DFT results

According to r2SCAN, TaB2 on F-terminated diamond(001) has an interface energy per unit area of -1.96 J/m^2.
According to r2SCAN, LaPt2 on Ge(111) has an interface energy per unit area of 0.12 J/m^2.
At the r2SCAN level, the LaOs2/6H-SiC(0001) metal-semiconductor junction shows an interface energy per unit area of 1.39 J/m^2.
According to r2SCAN, the Mo3Si/diamond(110) metal-semiconductor junction has an interface energy per unit area of 4.20 J/m^2.
At the r2SCAN level, the ZrSi2/CdZnTe2(001) metal-semiconductor junction shows an interface energy per unit area of 0.293 J/m^2.
At the r2SCAN level, the MgCu2/AlN(10-10) metal-semiconductor junction shows an interface energy per unit area of 1.79 J/m^2.
At the r2SCAN level, ReO3 on GaN(0001) shows an interface energy per unit area of -0.71 J/m^2.
At the r2SCAN level, the Sr5Ge3/Si(100) metal-semiconductor junction shows an interface energy per unit area of 0.09 J/m^2.
At the r2SCAN level, the W/ZnSe(001) metal-semiconductor junction shows an interface energy per unit area of 2.15 J/m^2.
At the r2SCAN level, the BaSi6/O-terminated diamond(111) metal-semiconductor junction shows an interface energy per unit area of -5.80 J/m^2.
According to r2SCAN, the Ti3Pt/ZnSe(110) metal-semiconductor junction has an interface energy per unit area of 0.09 J/m^2.
At the r2SCAN level, the LaPd5/F-terminated diamond(100) metal-semiconductor junction shows an interface energy per unit area of -3.27 J/m^2.
At the r2SCAN level, ZrW2 on c-BN(110) shows an interface energy per unit area of 3.49 J/m^2.
At the r2SCAN level, the Cu2Sb/InGaAs2(001) metal-semiconductor junction shows an interface energy per unit area of 0.59 J/m^2.
At the r2SCAN level, the Nb3Os/4H-SiC(0001) metal-semiconductor junction shows an interface energy per unit area of 1.71 J/m^2.
According to r2SCAN, the Pb/BeTe(110) metal-semiconductor junction has an interface energy per unit area of 0.22 J/m^2.
According to r2SCAN, the VCoSi/O-terminated diamond(100) metal-semiconductor junction has an interface energy per unit area of -2.73 J/m^2.
According to r2SCAN, the interphase boundary between Cu and Ta has an interface energy of 0.609 J/m^2 and an ideal work of separation of 3.53 J/m^2.
At the r2SCAN level, the Hf5Sn3/GaN(0001) metal-semiconductor junction shows an interface energy per unit area of -0.03 J/m^2.
According to r2SCAN, Ta2Co on 4H-SiC(0001) has an interface energy per unit area of 2.07 J/m^2.
According to r2SCAN, MoNi3 on AlN(0001) has an interface energy per unit area of 2.67 J/m^2.
At the r2SCAN level, the TiNi2Ga/Ge(100) metal-semiconductor junction shows an interface energy per unit area of 0.82 J/m^2.
According to r2SCAN, the CaMg2/ZnO(000-1) metal-semiconductor junction has an interface energy per unit area of -6.20 J/m^2.
At the r2SCAN level, the Y5Si3/Si(100) metal-semiconductor junction shows an interface energy per unit area of 0.468 J/m^2.
According to r2SCAN, NiAl on CdSe(10-10) has an interface energy per unit area of 1.27 J/m^2.
At the r2SCAN level, Zn on c-BN(001) shows an interface energy per unit area of 4.01 J/m^2.
At the r2SCAN level, V3Si on CdSe(0001) shows an interface energy per unit area of 0.70 J/m^2.
At the r2SCAN level, TiGe2 on InAlAs2(001) shows an interface energy per unit area of 1.02 J/m^2.
At the r2SCAN level, the C49-TiSi2/SiGe(110) metal-semiconductor junction shows an interface energy per unit area of 1.32 J/m^2.
According to r2SCAN, the CoSi/Si(111) metal-semiconductor junction, with interfacial H has an interface energy per unit area of 1.49 J/m^2.
At the r2SCAN level, the MoSi2/Si(100) metal-semiconductor junction, with interfacial Ti shows an interface energy per unit area of 1.42 J/m^2.
At the r2SCAN level, the C49-TiSi2/Si(110) metal-semiconductor junction, with interfacial In shows an interface energy per unit area of 1.27 J/m^2.